{"formula": "Na2HSiTe3O12F", "sg": "Cm", "xc": "the study of doping limits (r2SCAN, against HSE06's band edges)", "p-type Fermi level limit above Ev [eV]": 1.91}